{"compound": "YPd4Sn6", "space_group": "I-42m", "method": "r2SCAN", "distance to the convex hull [meV/atom]": 101, "cohesive energy of the solid [eV atom⁻¹]": 4.09, "total DOS at the Fermi energy [per eV per atom]": 0.48, "unrenormalized Sommerfeld coefficient γ_0 [mJ/(mol K²)]": 12.5, "density [g/cm³]": 8.21, "SOC-corrected formation energy [eV atom⁻¹]": -0.442}